Simulation summary

| crystal | method | remark | result |
|---|---|---|---|
| CH/HfS<sub>2</sub> bilayer | r2SCAN+rVV10 | unreliable, as it has next to no gap | binding energy per unit area 14.0 meV/Å²; interlayer separation 2.79 Å |
| CdPSe<sub>3</sub>/WSe<sub>2</sub> bilayer | r2SCAN+rVV10 | - | binding energy per unit area 14.88 meV/Å²; interlayer separation 3.541 Å; interface dipole energy -0.005 eV |
| ZrSe<sub>2</sub>/PtSTe bilayer | r2SCAN+rVV10 | unreliable, as it has next to no gap | binding energy per unit area 15.0 meV/Å²; interlayer separation 3.60 Å; interface dipole energy 0.276 eV |
| SiH/MoSi<sub>2</sub>N<sub>4</sub> bilayer | r2SCAN+rVV10 | - | binding energy per unit area 11.10 meV/Å²; interlayer separation 2.607 Å; interface dipole energy 0.057 eV |
| SnSe2 on HfSeS | r2SCAN+rVV10 | - | binding energy per unit area 13.06 meV/Å²; interlayer separation 3.382 Å; interface dipole energy -0.026 eV |
| CdI2 on WSi2N4 | r2SCAN+rVV10 | - | binding energy per unit area 13.7 meV/Å²; interlayer separation 3.55 Å; interface dipole energy 0.0623 eV |
| Mo0.75W0.25Se2 on MoSeTe | r2SCAN+rVV10 | - | binding energy per unit area 17.51 meV/Å²; interlayer separation 3.74 Å; interface dipole energy 0.093 eV |
| MoTe<sub>2</sub>/Mo<sub>0.75</sub>W<sub>0.25</sub>Te<sub>2</sub> bilayer | r2SCAN+rVV10 | - | binding energy per unit area 17.0 meV/Å²; interlayer separation 3.89 Å; interface dipole energy -0.0263 eV |